Simulation summary

formula	space group	theory	remark	result
Ca₂RuH₄	Cmcm	r2SCAN meta-GGA	the crystal is unstable	decomposition energy per H₂ released 1.97 eV per molecule
hexagonal Cs2NaFeF6	R-3m	r2SCAN+U	-	formation energy -2.96 eV/atom
Bi2OTe2	C2/m	HSE06+D3(BJ)	-	formation energy -0.51 eV/atom
SbSe₂	P6₃/mmc	PET-MAD-S 1.6 (machine-learned potential)	doubtful: it includes the strain energy of another functional's geometry	formation energy 0.04 eV/atom